Simulation summary

DFT-r2SCAN gives Ru2MgP2 [I4/mmm, tetragonal] a density of 6.48 g/cm³, a cohesive energy of 4.94 eV/atom and a states at Fermi level of 0.385 per eV per atom.
DFT-PBEsol predicts that ordered Al0.5In0.5P [P-4m2, tetragonal] has a density of 3.718 g/cm³, a mean distance to the nearest neighbour of 2.420 Å, a mean distance from In to its 4 nearest neighbours of 2.527 Å and a mean distance from Al to its 4 nearest neighbours of 2.385 Å.
DFT-r2SCAN predicts that lanthanum(III) selenide (La2Se3) [P-3m1, trigonal] has a density of 5.62 g/cm³, an energy above competing phases of 83 meV/atom and a cohesive energy of 5.35 eV/atom. In the lab, La2Se3 (I-43d) shows a density of 6.32 g/cm³ and a cohesive energy of 5.11 eV per atom (heats of formation).
DFT-r2SCAN predicts that lithium gallium hydride (LiGaH4) [I4_1/amd, tetragonal] has a density of 2.14 g/cm³, an energy above competing phases of 28 meV/atom and a cohesive energy of 2.43 eV/atom.